Q: What does r2SCAN give for AgZnPS4 (space group Pna21)?
A: The highest mode slope is 6.2 cm-1/GPa, the highest mode Gruneisen parameter is 0.45, the least Gruneisen parameter of modes from 50 cm-1 is -0.1 and the bulk modulus is 41 GPa.

Q: What does HSE06 give for SnMgP2 (101) (space group I-42d, no. 122) (half a plane of P termination above Mg, P and Sn, from the bulk band edges)?
A: The surface ionization energy is 5.19 eV.

Q: What does PBEsol give for the neutral yttrium vacancy (V(Y)) (next to 2 Al and 4 S) in AlY4S3 (space group Cmmm, no. 65) (32-atom supercell, referenced to the pure elements)?
A: The formation energy is 2.41 eV.

Task: estimate the r2SCAN result for La2Ni2Zn (space group Immm).
Answer: colour CIELAB (L*) 80, colour CIELAB (a*) 0.00, colour CIELAB (b*) -1 and colour CIELAB (C*) 1

Task: estimate the HSE06+SOC result for PdSnS3 (space group C2/m).
Answer: undoped Seebeck coefficient with scattering by density of states (900 K) -655 μV/K

Task: estimate the r2SCAN+U result for Ti2Fe2O7 (space group P-1, no. 2).
Answer: density 4.60 g/cm³ and energy above competing phases 29 meV/atom

Task: estimate the r2SCAN result for Ni4Y (space group C2/m, no. 12).
Answer: magnetic moment 0.23 μB per atom

Task: estimate the r2SCAN result for Pd6GeSi2 (space group P-62m, no. 189).
Answer: states at the Fermi level 0.20 per eV per atom

Task: estimate the r2SCAN+U result for PbFeO4B (space group Pnma, no. 62).
Answer: spin moment of Fe 3.95 μB

Q: What does r2SCAN give for Ga3Zr5Sc (space group P6_3/mcm, no. 193)?
A: The quadrupole coupling size (Ga) is 6.29 MHz and the highest NQR line (Ga) is 3.34 MHz.

Task: estimate the r2SCAN+rVV10 result for AlSiSe (space group R-3m, no. 166).
Answer: distance to the next valence band 0.09 eV

As measured, CrCl3 (C2/m) has a formation enthalpy of -570.3 kJ/mol (monoclinic, 298 K).
Task: estimate the revPBE result for monoclinic chromium trichloride (remark: it relaxed far from the starting structure).
Answer: formation energy -1.12 eV per atom

Task: estimate the r2SCAN result for Sc5NS4 (space group I4/mmm, no. 139).
Answer: formation energy -2.04 eV per atom

Q: What does SevenNet-l3i5 (machine-learned potential) give for CuTi2ZrO (space group I4/mcm, no. 140)?
A: The elastic constant C44 is 32.87 GPa and the Poisson's ratio (Hill average) is 0.364.

Task: estimate the PBEsol result for Ga3RhY3Si2 (space group P-62m, no. 189).
Answer: lowest optical phonon at the zone centre (negative if imaginary) 126.3 cm⁻¹, resistivity from phonons at 300 K (in the basal plane) 35.01 μΩ cm, resistivity from phonons at 300 K (along c) 29.76 μΩ cm, electron-phonon coupling constant λ 0.224 and electrons' mean free path at 300 K 10.57 nm

Task: estimate the DD-RSH-CAM result for a copper-on-strontium antisite (Cu(Sr)) in Cu2SrO2 (space group I4_1/amd, no. 141).
Answer: transition level above valence band (0/-1) 1.49 eV, transition level below conduction band (0/-1) 2.70 eV, transition level above valence band (-1/-2) 3.46 eV, transition level below conduction band (-1/-2) 0.73 eV, transition level above valence band (-2/-3) 3.73 eV and transition level below conduction band (-2/-3) 0.46 eV

When K2FeF4 (I4/mmm) is measured, the Néel temperature is 67.2 K.
Task: estimate the r2SCAN+U result for K2FeF4 (space group I4/mmm).
Answer: Neel temperature 45 K, mean field temperature 109 K, Curie Weiss temperature -112 K, magnon bandwidth 14 meV and fastest magnon speed 6.3 km/s

Q: What does r2SCAN+SOC give for Bi4As2S3 (space group P-3m1, no. 164) (remark: The undoped crystal's own electrons and holes change the coefficient by 10 μV/K or more up to 10¹⁹ per cm³ at 300 K, up to 10²⁰ at 600 K and up to 10²⁰ at 900 K, and the second set's often at heavier doping and lower temperature too. Those values hang on the gap, and on giving electrons and holes the same relaxation time. r2SCAN usually makes a gap too narrow. HSE06 gives these bands a gap of 0.10 eV)?
A: The undoped Seebeck coefficient (a, 300 K) is 44 μV/K, the undoped Seebeck coefficient (c, 300 K) is 186 μV/K, the undoped Seebeck coefficient (c, 600 K) is 420 μV/K and the undoped Seebeck coefficient (c, 900 K) is 345 μV/K.

Q: What does optB86b-vdW give for red bronze Mo3KO9 (space group C2/m, no. 12)?
A: The lattice constant a is 14.334 Å, the lattice constant b is 7.701 Å, the lattice constant c is 6.393 Å and the cell angle β is 92.44 degrees.

Task: estimate the r2SCAN+rVV10 result for C2H5O3Re (space group P21/c).
Answer: elastic constant (C46) 1.7 GPa

Q: What does BEEF-vdW give for Y2Ba2O5 (space group C2/m, no. 12) (-3% axial strain in the [100] direction)?
A: The volume is 17.7 Å³ per atom.

Task: estimate the r2SCAN+rVV10 result for Re2Cr5Sc4O28 (space group P1, no. 1).
Answer: magnetic moment 0.00 μB per atom

Q: What does r2SCAN with HSE06 band edges give for S on F's site in K3Zn2F7 (space group I4/mmm) (site 4e at 0 0 0.31, in the growth that favours it most) (remark: further charges may be stable)?
A: The formation energy with Fermi level at valence band top (charge 0) is 2.49 eV and the formation energy with Fermi level at valence band top (charge -1) is 5.85 eV.

Q: What does r2SCAN+rVV10 give for trigonal GST(0001) covered by rhombohedral cesium oxide (0001)?
A: The work of separation is 0.44 J/m², the shortest distance across is 4.07 Å and the interface dipole is -2.52 eV.